Computed values

Li$_{2}$TiO$_{3}$ [No. 36] was studied in r2SCAN+U, harmonic, where its vibrational entropy at 298 K (r2SCAN+U) equals 93.6 J/(mol K), its r2SCAN+U frequency of the lowest cell-doubling zone-boundary phonon (imaginary modes listed as negative) equals 107 cm^-1, its ratio of upper to lower edge of the lowest phonon band gap (r2SCAN+U, 1 if no gap) equals 1, its highest Γ-point phonon frequency without LO-TO splitting (r2SCAN+U) equals 822 cm^-1, its largest imaginary phonon frequency (r2SCAN+U, reported as negative, 0 if none) equals 0 cm^-1 and its r2SCAN+U frequency of the lowest zone-center optical mode (imaginary reported as negative) equals 158 cm^-1. Experiment gives Li2TiO3 (C2/c) a standard entropy of 91.8 J/(mol K) (298.15 K).

Within r2SCAN+U, harmonic, AlTiO2(BO3) [P21/c] is found to have a vibrational entropy at 298 K (r2SCAN+U) of 99.2 J/(mol K), a r2SCAN+U frequency of the lowest cell-doubling zone-boundary phonon (imaginary modes listed as negative) of 63 cm^-1, a ratio of upper to lower edge of the lowest phonon band gap (r2SCAN+U, 1 if no gap) of 1.07, a highest Γ-point phonon frequency without LO-TO splitting (r2SCAN+U) of 1262 cm^-1, a largest imaginary phonon frequency (r2SCAN+U, reported as negative, 0 if none) of 0 cm^-1 and a r2SCAN+U frequency of the lowest zone-center optical mode (imaginary reported as negative) of 76 cm^-1.

Li$_{2}$CaUF$_{8}$ [No. 82] was studied in harmonic phonons (r2SCAN+U, with PBEsol+U's Born charges), where its vibrational entropy at 298 K (r2SCAN+U) equals 282 J/(mol K), its vibrational heat capacity C$_{v}$ at 298 K from r2SCAN+U harmonic phonons equals 254 J/(mol K), its r2SCAN+U frequency of the lowest cell-doubling zone-boundary phonon (imaginary modes listed as negative) equals 50 cm^-1, its ratio of upper to lower edge of the lowest phonon band gap (r2SCAN+U, 1 if no gap) equals 1.05, its highest Γ-point phonon frequency without LO-TO splitting (r2SCAN+U) equals 490 cm^-1 and its r2SCAN+U frequency of the lowest zone-center optical mode (imaginary reported as negative) equals 117 cm^-1.

Within harmonic phonons (r2SCAN+U, with PBEsol+U's Born charges), Mn$_{5}$O$_{8}$ [No. 12] is found to have a vibrational entropy at 298 K (r2SCAN+U) of 204 J/(mol K), a vibrational heat capacity C$_{v}$ at 298 K from r2SCAN+U harmonic phonons of 235 J/(mol K), a r2SCAN+U frequency of the lowest cell-doubling zone-boundary phonon (imaginary modes listed as negative) of 61 cm^-1, a ratio of upper to lower edge of the lowest phonon band gap (r2SCAN+U, 1 if no gap) of 1, a highest Γ-point phonon frequency without LO-TO splitting (r2SCAN+U) of 694 cm^-1 and a largest imaginary phonon frequency (r2SCAN+U, reported as negative, 0 if none) of 0 cm^-1.

CuZnW$_{2}$O$_{8}$ [No. 1] was studied in harmonic phonons (r2SCAN+U, with PBEsol+U's Born charges), where its vibrational entropy at 298 K (r2SCAN+U) equals 232 J/(mol K), its vibrational heat capacity C$_{v}$ at 298 K from r2SCAN+U harmonic phonons equals 222 J/(mol K), its r2SCAN+U frequency of the lowest cell-doubling zone-boundary phonon (imaginary modes listed as negative) equals 50 cm^-1, its ratio of upper to lower edge of the lowest phonon band gap (r2SCAN+U, 1 if no gap) equals 1, its highest Γ-point phonon frequency without LO-TO splitting (r2SCAN+U) equals 902 cm^-1 and its largest imaginary phonon frequency (r2SCAN+U, reported as negative, 0 if none) equals 0 cm^-1.

Within harmonic phonons (r2SCAN+U, with PBEsol+U's Born charges), FeTi2O5 [Cmcm] is found to have a vibrational entropy at 298 K (r2SCAN+U) of 141.6 J/(mol K), a vibrational heat capacity C$_{v}$ at 298 K from r2SCAN+U harmonic phonons of 150.4 J/(mol K), a r2SCAN+U frequency of the lowest cell-doubling zone-boundary phonon (imaginary modes listed as negative) of 62 cm^-1, a ratio of upper to lower edge of the lowest phonon band gap (r2SCAN+U, 1 if no gap) of 1, a highest Γ-point phonon frequency without LO-TO splitting (r2SCAN+U) of 764 cm^-1 and a largest imaginary phonon frequency (r2SCAN+U, reported as negative, 0 if none) of 0 cm^-1.